According to r2SCAN, LaPO4 [P6222] has a largest Pockels coefficient of 0.09 pm/V, a largest n3r of 0.43 pm/V and a largest n3r over the permittivity along the field of 0.05 pm/V.
According to r2SCAN and r2SCAN+rVV10, iodargyrite (silver(I) iodide) has a largest Pockels coefficient of 4.05 pm/V, a largest n3r of 41.5 pm/V and a largest n3r over the permittivity along the field of 6.55 pm/V.
At the r2SCAN level, lithium rubidium molybdate (RbLiMoO₄) [No. 9] shows a largest Pockels coefficient of 1.67 pm/V, a largest n3r of 6.74 pm/V and a largest n3r over the permittivity along the field of 1.29 pm/V.
According to r2SCAN, Sr₂(NO₃)(OH)₃ [No. 189] has a largest Pockels coefficient of 0.08 pm/V, a largest n3r of 0.39 pm/V and a largest n3r over the permittivity along the field of 0.05 pm/V.
According to r2SCAN, AgBi(SeO₄)₂ [No. 82] has a largest Pockels coefficient of 7.47 pm/V, a largest n3r of 75.0 pm/V and a largest n3r over the permittivity along the field of 2.22 pm/V.
At the r2SCAN and r2SCAN+rVV10 level, CaAu₂F₁₂ [No. 5] shows a largest Pockels coefficient of 0.82 pm/V, a largest n3r of 3.48 pm/V and a largest n3r over the permittivity along the field of 0.87 pm/V.
According to r2SCAN, NaGaSiO₄ [No. 173] has a largest Pockels coefficient of 0.79 pm/V, a largest n3r of 3.17 pm/V and a largest n3r over the permittivity along the field of 0.47 pm/V.
At the r2SCAN and r2SCAN+rVV10 level, La₅GaSe₈ [No. 82] shows a largest Pockels coefficient of 1.41 pm/V, a largest n3r of 38.9 pm/V and a largest n3r over the permittivity along the field of 1.52 pm/V.
According to r2SCAN and r2SCAN+rVV10, Ag3VTe4 [P-43m] has a largest Pockels coefficient of 0.42 pm/V, a largest n3r of 9.82 pm/V, a largest n3r over the permittivity along the field of 1.06 pm/V and a refractive index of 2.868.
At the r2SCAN level, tetragonal AGS shows a largest Pockels coefficient of 3.41 pm/V, a largest n3r of 53.2 pm/V and a largest n3r over the permittivity along the field of 5.89 pm/V.
At the r2SCAN level, Y₄O₄S₃ [No. 38] shows a largest Pockels coefficient of 2.79 pm/V, a largest n3r of 52.3 pm/V and a largest n3r over the permittivity along the field of 4.80 pm/V.
According to r2SCAN, Y₃Si₆N₁₁ [No. 100] has a largest Pockels coefficient of 1.92 pm/V, a largest n3r of 20.8 pm/V and a largest n3r over the permittivity along the field of 1.91 pm/V.
At the r2SCAN level, dicalcium magnesium disilicate (Ca₂MgSi₂O₇) [No. 113] shows a largest Pockels coefficient of 0.06 pm/V, a largest n3r of 0.27 pm/V and a largest n3r over the permittivity along the field of 0.02 pm/V.
According to r2SCAN, zinc(II) sulfide (ZnS) [No. 156] has a largest Pockels coefficient of 2.06 pm/V, a largest n3r of 26.2 pm/V and a largest n3r over the permittivity along the field of 3.05 pm/V.
At the r2SCAN and r2SCAN+rVV10 level, CuGaSnSe₄ [No. 82] shows a largest Pockels coefficient of 6.43 pm/V, a largest n3r of 180 pm/V and a largest n3r over the permittivity along the field of 15.6 pm/V.
According to r2SCAN, Ba₅(BO₃)₃(CN) [No. 20] has a largest Pockels coefficient of 0.49 pm/V, a largest n3r of 2.70 pm/V and a largest n3r over the permittivity along the field of 0.21 pm/V.
At the r2SCAN and r2SCAN+rVV10 level, CIPS (CuInP2S6) [Cc] shows a largest Pockels coefficient of 7.23 pm/V, a largest n3r of 73.8 pm/V and a largest n3r over the permittivity along the field of 12.0 pm/V.
At the r2SCAN and r2SCAN+rVV10 level, AsTeSe₂ [No. 1] shows a largest Pockels coefficient of 8.93 pm/V, a largest n3r of 182 pm/V and a largest n3r over the permittivity along the field of 19.7 pm/V.
According to r2SCAN, SnGe₄O₉ [No. 5] has a largest Pockels coefficient of 17.0 pm/V, a largest n3r of 125 pm/V and a largest n3r over the permittivity along the field of 4.99 pm/V.
At the r2SCAN level, Be₂Sn₂AsP₃ [No. 5] shows a largest Pockels coefficient of 1.29 pm/V, a largest n3r of 43.3 pm/V and a largest n3r over the permittivity along the field of 3.56 pm/V.
According to r2SCAN and r2SCAN+rVV10, chromium(VI) oxide (CrO₃) [No. 40] has a largest Pockels coefficient of 3.16 pm/V, a largest n3r of 27.5 pm/V and a largest n3r over the permittivity along the field of 3.18 pm/V.
According to r2SCAN, KLaSi(CN2)4 [P21212] has a largest Pockels coefficient of 1.17 pm/V, a largest n3r of 6.23 pm/V and a largest n3r over the permittivity along the field of 0.95 pm/V.
At the r2SCAN and r2SCAN+rVV10 level, potassium tetrathioantimonate (K₃SbS₄) [No. 217] shows a largest Pockels coefficient of 3.00 pm/V, a largest n3r of 22.2 pm/V, a largest n3r over the permittivity along the field of 3.03 pm/V and a refractive index of 1.949.
At the r2SCAN level, BaCa2Y6O12 [P-6] shows a largest Pockels coefficient of 0.14 pm/V, a largest n3r of 1.05 pm/V and a largest n3r over the permittivity along the field of 0.05 pm/V.
According to r2SCAN and r2SCAN+rVV10, Sr₃SnS₄ [No. 25] has a largest Pockels coefficient of 75.5 pm/V, a largest n3r of 1469 pm/V and a largest n3r over the permittivity along the field of 48.6 pm/V.
At the r2SCAN and r2SCAN+rVV10 level, Sr₄Bi₂O [No. 107] shows a largest Pockels coefficient of 3.17 pm/V, a largest n3r of 76.0 pm/V and a largest n3r over the permittivity along the field of 2.39 pm/V.
At the r2SCAN level, Ba₄Nb₂TeO₁₂ [No. 160] shows a largest Pockels coefficient of 11.4 pm/V, a largest n3r of 101 pm/V and a largest n3r over the permittivity along the field of 3.89 pm/V.